DFT results

P-3m1 Mg3Sb2(0001) on F-43m CdTe(111)B | r2SCAN+rVV10 | work of separation 0.99 J m⁻² | minimum atom–atom distance between film and substrate 2.77 Å | dipole potential step across the interface -0.82 eV
BaGaIO$_{6}$ (P312) | hybrid DFT (HSE06) | computed VBM–CBM gap 4.6 eV
WCrMn2Fe2Al2 (P-4m2) | DFT (r2SCAN) | density of states at the Fermi energy including spin-orbit interaction 0.83 per eV per atom | binding energy per atom relative to free atoms (SOC included) 4.30 eV atom⁻¹
orthorhombic PtO$_{2}$(010) on top of orthorhombic GdAlO$_{3}$(001) | r2SCAN+rVV10 | work of separation 3.34 J m⁻² | minimum atom–atom distance between film and substrate 1.87 Å | dipole potential step across the interface 2.69 eV
brannerite-type zinc metavanadate | DFT (r2SCAN) | 3d orbital population per Zn atom (occupied states) 9.9 | mean energy of the filled zinc 3d states measured from the valence band edge -4.45 eV | 3d orbital population per V atom (occupied states) 2.9 | mean energy of the filled vanadium 3d states measured from the valence band edge -3.48 eV | 2p orbital population per O atom (occupied states) 4.8 | mean energy of the filled oxygen 2p states measured from the valence band edge -2.62 eV
beta-iron tetraphosphide, T = 300 K | DFT (r2SCAN) | phononic part of the thermal conductivity 49 W/(m K) | κ$_{lat}$ without phonon-isotope scattering 50 W/(m K) | lattice thermal conductivity at a grain size of 100 nm 22 W/(m K) | lattice thermal diffusivity (D$_{lat}$) 22 mm²/s | volumetric heat capacity at constant volume 2.28 MJ/(m³ K) | heat-capacity-weighted anharmonic linewidth (% of frequency) 0.17
In$_{4}$Ga$_{2}$As$_{3}$Sb$_{3}$ (P3m1), under uniaxial strain of -1% in the [1-100] direction | DFT (r2SCAN) | frequency of the lowest Γ-point optical mode (negative values denote imaginary frequencies) 25.31 cm⁻¹
MoNi$_{9}$Zn$_{2}$ (P4/mmm) | DFT (r2SCAN) | Zn quadrupolar coupling constant C$_{Q}$ (absolute value) 0.943 MHz | highest nuclear quadrupole resonance frequency of zinc 0.283 MHz
film of rhombohedral NdAlO$_{3}$(11-20) on cubic Si(110), lattice match 2 | r2SCAN+rVV10 with HSE06 band edges (remark: 4f levels left out) | valence band lineup (NdAlO$_{3}$ measured from Si) -3.90 eV | conduction band lineup (NdAlO$_{3}$ measured from Si) 0.657 eV
Ge$_{2}$P$_{2}$S$_{6}$ (P2$_{1}$/c), T = 600 K | DFT (r2SCAN) | frequency below which phonons contribute 50% of κ$_{L}$ in 100 nm grains 36 cm⁻¹ | frequency below which phonons contribute 90% of κ$_{L}$ in 100 nm grains 113 cm⁻¹
CaIn2F8 (C2/m), O on F's site, site 8j at 0.14 0.19 0.32, in the growth that favours it most | r2SCAN with HSE06 band edges (remark: further charges may be stable) | formation energy (E$_{F}$ = E$_{g}$/2) 1.99 eV
GdPdAl (P-62m) | DFT (r2SCAN) | 450 nm reflectance 46 % | 550 nm reflectance 50 % | 633 nm reflectance 53 % | 650 nm reflectance 54 %
Ba$_{3}$Ag$_{2}$Ge$_{3}$ (Cmcm) | DFT (r2SCAN) | zz component of the Ag electric-field-gradient tensor in its principal axis system 18.0 ×10²¹ V/m² | η of the EFG at Ag 0.29
ScCoNiSn (F-43m) | DFT (r2SCAN) | stiffness matrix element C$_{11}$ 206 GPa | stiffness matrix element C$_{12}$ 97.4 GPa | stiffness matrix element C$_{44}$ 98.5 GPa
RuSe2 (Pnnm) | DFT (PBEsol) | computed min. direct gap 1.100 eV
CoHfF6 (Fm-3m) | DFT (r2SCAN) | largest local spin magnetic moment μ$_{spin}$ 2.715 μB
CaMgAu (P-62m) | DFT (r2SCAN) | optical dielectric constant (real part, 633 nm) -13 | optical dielectric constant (imaginary part, 633 nm) 12
C15H15Br2NO4 (P-1) | r2SCAN+rVV10 | hole eff. mass (2° from a) 4.5 m₀ | effective hole mass at 12 degrees from the direction perpendicular to the a–c plane 28 m₀
I-42d CuBS2(101) on Fm-3m MgS(100) | r2SCAN+rVV10 with HSE06 band edges | valence band lineup (CuBS$_{2}$ measured from MgS) 1.24 eV | conduction band lineup (CuBS$_{2}$ measured from MgS) 0.146 eV
magnesium silicide (Mg$_{2}$Si) (Fm-3m) | PBE+D3 (remark: of the electrons alone, at long wavelengths) | refr. index 3.86 | birefringence 0.000 [expt.: refractive index 4 (at 550 nm, approximate value)]
Rb$_{2}$MnI$_{6}$ (Fm-3m) | r2SCAN+U+rVV10 | nearest-neighbour bond length d(Mn–I) 2.76 Å | nearest-neighbour bond length d(Rb–I) 3.95 Å
Sr$_{2}$PtNiO$_{6}$ (R-3), -1.5% (11-20) biaxial strain | DFT (PBEsol) | computed VBM–CBM gap 0.0 eV
ScCrRh$_{2}$ (P4/mmm) | DFT (r2SCAN) | compression modulus 164 GPa
PtGeTe (Pca2$_{1}$) | hybrid DFT (HSE06) | computed direct band gap 0.81 eV | computed band gap including spin-orbit coupling 0.31 eV | computed spin-orbit-corrected direct band-gap energy 0.71 eV